Computed values

DFT (r2SCAN) predicts that FeCuSb [No. 129] has a pressure coefficient of the highest-frequency mode of 3.5 cm-1/GPa, a mode Grüneisen parameter γ(ω_max) of 1.52, a minimum phonon Gruneisen parameter with a low-frequency cutoff of 50 cm-1 of 1.4 and a B0 of 106 GPa.
DFT (r2SCAN) predicts that YSc3O6 [No. 206] has a pressure coefficient of the highest-frequency mode of 4.7 cm-1/GPa, a mode Grüneisen parameter γ(ω_max) of 1.26, a minimum phonon Gruneisen parameter with a low-frequency cutoff of 50 cm-1 of -1.9 and a B0 of 175 GPa.